DFT results

SrPb2CdO6 (R3), carriers: electrons, per-atom: 0.05 | r²SCAN | T$_{c}$ at 0.05 e/atom electron doping (r2SCAN) 1.1 K | T$_{c}$ (anisotropic, r2SCAN, 0.05 e⁻/atom doping) 1.2 K | r2SCAN electron-phonon coupling constant λ at a doping of 0.05 electrons per atom 0.42 | logarithmic moment ω$_{log}$ of the r2SCAN Eliashberg spectral function at a doping level of 0.05 e⁻/atom 21.5 meV